DFT results

Cr₃V in Immm, orthorhombic / r2SCAN meta-GGA / free-carrier plasma energy without interband screening: 4.65 eV / smallest principal Drude plasma energy ħω_p: 3.96 eV / lowest plasmon energy: 10.10 eV / solar absorptance αs (opaque): 46 % / visible light transmittance of a 10 nm film: 12 % / spectral width of the hyperbolic regime: 0.00 eV
tetragonal AlPt₃ in P4/mbm, tetragonal / r2SCAN meta-GGA / free-carrier plasma energy without interband screening: 3.85 eV / smallest principal Drude plasma energy ħω_p: 3.35 eV / lowest plasmon energy: 17.85 eV / solar absorptance αs (opaque): 40 % / visible light transmittance of a 10 nm film: 15 % / spectral width of the hyperbolic regime: 0.00 eV
Y₄LiSe₅ in I4/m, tetragonal / r2SCAN meta-GGA / free-carrier plasma energy without interband screening: 4.30 eV / smallest principal Drude plasma energy ħω_p: 3.68 eV / lowest plasmon energy: 2.16 eV / width of the transparency window above the plasmon: 1.37 eV / LSPR quality factor −ε′/ε″ (λ = 633 nm): 0.86 / solar absorptance αs (opaque): 48 %
La₃PTe₂ in C2/m, monoclinic / r2SCAN+rVV10 / free-carrier plasma energy without interband screening: 3.25 eV / smallest principal Drude plasma energy ħω_p: 2.77 eV / lowest plasmon energy: 1.56 eV / width of the transparency window above the plasmon: 0.00 eV / solar absorptance αs (opaque): 61 % / visible light transmittance of a 10 nm film: 72 %
RuV₂Ti in Immm, orthorhombic / r2SCAN meta-GGA / free-carrier plasma energy without interband screening: 5.28 eV / smallest principal Drude plasma energy ħω_p: 4.35 eV / lowest plasmon energy: 10.49 eV / solar absorptance αs (opaque): 39 % / visible light transmittance of a 10 nm film: 12 % / spectral width of the hyperbolic regime: 0.00 eV
NiCoYB₂ in I4̄m2, tetragonal / r2SCAN meta-GGA / free-carrier plasma energy without interband screening: 4.50 eV / smallest principal Drude plasma energy ħω_p: 4.17 eV / lowest plasmon energy: 14.21 eV / solar absorptance αs (opaque): 46 % / visible light transmittance of a 10 nm film: 32 % / spectral width of the hyperbolic regime: 0.00 eV
PdTiGe in P6̄2m, hexagonal / r2SCAN meta-GGA / free-carrier plasma energy without interband screening: 1.55 eV / smallest principal Drude plasma energy ħω_p: 1.31 eV / lowest plasmon energy: 17.71 eV / solar absorptance αs (opaque): 46 % / visible light transmittance of a 10 nm film: 23 % / spectral width of the hyperbolic regime: 0.00 eV
Al₂Fe in Fd3̄m, cubic / r2SCAN meta-GGA / free-carrier plasma energy without interband screening: 1.16 eV / lowest plasmon energy: 18.67 eV / solar absorptance αs (opaque): 45 % / visible light transmittance of a 10 nm film: 21 % / average imaginary part of the interband relative permittivity (800–2500 nm): 36
Y₆CaTe₈ in Fm3̄m, cubic / r2SCAN+rVV10 / free-carrier plasma energy without interband screening: 4.00 eV / lowest plasmon energy: 15.82 eV / solar absorptance αs (opaque): 62 % / visible light transmittance of a 10 nm film: 84 % / average imaginary part of the interband relative permittivity (800–2500 nm): 2.7
SnAu₃Sr₂ in Pmm2, orthorhombic / r2SCAN meta-GGA / free-carrier plasma energy without interband screening: 4.25 eV / smallest principal Drude plasma energy ħω_p: 3.90 eV / lowest plasmon energy: 11.15 eV / LSPR quality factor −ε′/ε″ (λ = 633 nm): 0.10 / solar absorptance αs (opaque): 42 %
Ba2CuGa7 in P4mm / r2SCAN meta-GGA / free-carrier plasma energy without interband screening: 4.65 eV / smallest principal Drude plasma energy ħω_p: 3.12 eV / lowest plasmon energy: 12.05 eV / LSPR quality factor −ε′/ε″ (λ = 633 nm): 0.15 / solar absorptance αs (opaque): 38 % / visible light transmittance of a 10 nm film: 21 %
Pd₆LaSi₄ in P6̄m2, hexagonal / r2SCAN meta-GGA / free-carrier plasma energy without interband screening: 3.71 eV / smallest principal Drude plasma energy ħω_p: 3.29 eV / lowest plasmon energy: 16.36 eV / LSPR quality factor −ε′/ε″ (λ = 633 nm): 0.05 / solar absorptance αs (opaque): 43 % / visible light transmittance of a 10 nm film: 33 %
AlZnPd₂ in Fm3̄m, cubic / r2SCAN meta-GGA / free-carrier plasma energy without interband screening: 8.35 eV / lowest plasmon energy: 15.58 eV / LSPR quality factor −ε′/ε″ (λ = 633 nm): 2.8 / solar absorptance αs (opaque): 23 % / visible light transmittance of a 10 nm film: 61 % / average imaginary part of the interband relative permittivity (800–2500 nm): 2.4
Sn₄Ag₃CuLa₂ in P4̄m2, tetragonal / r2SCAN meta-GGA / free-carrier plasma energy without interband screening: 4.34 eV / smallest principal Drude plasma energy ħω_p: 3.19 eV / lowest plasmon energy: 12.31 eV / LSPR quality factor −ε′/ε″ (λ = 633 nm): 0.02 / solar absorptance αs (opaque): 42 % / visible light transmittance of a 10 nm film: 25 %
Ba2Sr3In4 in P-3m1 / r2SCAN meta-GGA / free-carrier plasma energy without interband screening: 2.64 eV / smallest principal Drude plasma energy ħω_p: 2.14 eV / lowest plasmon energy: 9.40 eV / LSPR quality factor −ε′/ε″ (λ = 633 nm): 0.52 / solar absorptance αs (opaque): 41 % / visible light transmittance of a 10 nm film: 38 %
Pt₃TiLa₂Si₄ in P4̄m2, tetragonal / r2SCAN meta-GGA / free-carrier plasma energy without interband screening: 3.15 eV / smallest principal Drude plasma energy ħω_p: 1.01 eV / lowest plasmon energy: 16.00 eV / solar absorptance αs (opaque): 47 % / visible light transmittance of a 10 nm film: 25 % / spectral width of the hyperbolic regime: 0.00 eV
LiCaPt2Si2 in P-3m1 / r2SCAN meta-GGA / free-carrier plasma energy without interband screening: 6.36 eV / smallest principal Drude plasma energy ħω_p: 3.21 eV / lowest plasmon energy: 14.21 eV / LSPR quality factor −ε′/ε″ (λ = 633 nm): 0.88 / solar absorptance αs (opaque): 34 %
ZnRhBa₃ in Pmmn, orthorhombic / r2SCAN+rVV10 / free-carrier plasma energy without interband screening: 2.08 eV / smallest principal Drude plasma energy ħω_p: 1.71 eV / lowest plasmon energy: 6.53 eV / solar absorptance αs (opaque): 47 % / visible light transmittance of a 10 nm film: 29 % / spectral width of the hyperbolic regime: 0.00 eV
PtCo₇ in Fm3̄m, cubic / r2SCAN meta-GGA / free-carrier plasma energy without interband screening: 6.07 eV / LSPR quality factor −ε′/ε″ (λ = 633 nm): 0.43 / solar absorptance αs (opaque): 29 % / visible light transmittance of a 10 nm film: 21 % / average imaginary part of the interband relative permittivity (800–2500 nm): 53
Ca3Pd3In in Cmcm / r2SCAN meta-GGA / free-carrier plasma energy without interband screening: 3.60 eV / smallest principal Drude plasma energy ħω_p: 2.91 eV / lowest plasmon energy: 9.84 eV / LSPR quality factor −ε′/ε″ (λ = 633 nm): 0.98 / solar absorptance αs (opaque): 35 % / visible light transmittance of a 10 nm film: 47 %
V2Rh3 in Immm / r2SCAN meta-GGA / free-carrier plasma energy without interband screening: 5.40 eV / smallest principal Drude plasma energy ħω_p: 3.74 eV / lowest plasmon energy: 9.85 eV / solar absorptance αs (opaque): 33 % / visible light transmittance of a 10 nm film: 6 % / spectral width of the hyperbolic regime: 0.00 eV
Zr₄GeP₂ in Cmcm, orthorhombic / r2SCAN meta-GGA / free-carrier plasma energy without interband screening: 2.24 eV / smallest principal Drude plasma energy ħω_p: 1.87 eV / lowest plasmon energy: 18.00 eV / solar absorptance αs (opaque): 46 % / visible light transmittance of a 10 nm film: 32 % / spectral width of the hyperbolic regime: 0.00 eV
UCe₃O₈ in R3̄m, rhombohedral / r2SCAN+U / free-carrier plasma energy without interband screening: 0.75 eV / lowest plasmon energy: 14.18 eV / solar absorptance αs (opaque): 81 % / visible light transmittance of a 10 nm film: 87 % / average imaginary part of the interband relative permittivity (800–2500 nm): 0.61
Mo₃BaTe₃ in P6₃/m, hexagonal / r2SCAN+rVV10 / free-carrier plasma energy without interband screening: 2.43 eV / smallest principal Drude plasma energy ħω_p: 0.82 eV / lowest plasmon energy: 1.12 eV / width of the transparency window above the plasmon: 0.00 eV / solar absorptance αs (opaque): 61 % / visible light transmittance of a 10 nm film: 32 %
Ga₂PtY₅ in Pbam, orthorhombic / r2SCAN meta-GGA / free-carrier plasma energy without interband screening: 1.98 eV / smallest principal Drude plasma energy ħω_p: 1.31 eV / lowest plasmon energy: 12.91 eV / LSPR quality factor −ε′/ε″ (λ = 633 nm): 0.16 / solar absorptance αs (opaque): 45 % / visible light transmittance of a 10 nm film: 30 %
AlTi₂Si₃ in Amm2, orthorhombic / r2SCAN meta-GGA / free-carrier plasma energy without interband screening: 3.38 eV / smallest principal Drude plasma energy ħω_p: 2.66 eV / lowest plasmon energy: 18.69 eV / solar absorptance αs (opaque): 47 % / visible light transmittance of a 10 nm film: 21 % / spectral width of the hyperbolic regime: 0.00 eV
HgPtO2 in R-3m / r2SCAN meta-GGA / free-carrier plasma energy without interband screening: 1.81 eV / smallest principal Drude plasma energy ħω_p: 1.17 eV / lowest plasmon energy: 8.61 eV / LSPR quality factor −ε′/ε″ (λ = 633 nm): 0.12 / solar absorptance αs (opaque): 58 % / visible light transmittance of a 10 nm film: 56 %
Zn₃Zr₂Mg in P4/mmm, tetragonal / r2SCAN meta-GGA / free-carrier plasma energy without interband screening: 4.47 eV / smallest principal Drude plasma energy ħω_p: 3.26 eV / lowest plasmon energy: 14.53 eV / solar absorptance αs (opaque): 42 % / visible light transmittance of a 10 nm film: 25 % / spectral width of the hyperbolic regime: 0.00 eV
Cu₂SbAs in Amm2, orthorhombic / r2SCAN meta-GGA / free-carrier plasma energy without interband screening: 6.00 eV / smallest principal Drude plasma energy ħω_p: 3.00 eV / lowest plasmon energy: 15.96 eV / LSPR quality factor −ε′/ε″ (λ = 633 nm): 0.87 / solar absorptance αs (opaque): 36 %
RhTaP in P6̄2m, hexagonal / r2SCAN meta-GGA / free-carrier plasma energy without interband screening: 2.26 eV / smallest principal Drude plasma energy ħω_p: 2.03 eV / lowest plasmon energy: 22.63 eV / solar absorptance αs (opaque): 46 % / visible light transmittance of a 10 nm film: 21 % / spectral width of the hyperbolic regime: 0.00 eV
MgGaAlGe in Pm / r2SCAN meta-GGA / free-carrier plasma energy without interband screening: 6.88 eV / smallest principal Drude plasma energy ħω_p: 4.64 eV / lowest plasmon energy: 14.65 eV / LSPR quality factor −ε′/ε″ (λ = 633 nm): 0.16 / solar absorptance αs (opaque): 27 % / visible light transmittance of a 10 nm film: 7 %
ZnLaAsN in P6₃mc, hexagonal / r2SCAN meta-GGA / free-carrier plasma energy without interband screening: 2.88 eV / smallest principal Drude plasma energy ħω_p: 2.29 eV / lowest plasmon energy: 13.85 eV / solar absorptance αs (opaque): 61 % / visible light transmittance of a 10 nm film: 77 % / spectral width of the hyperbolic regime: 0.22 eV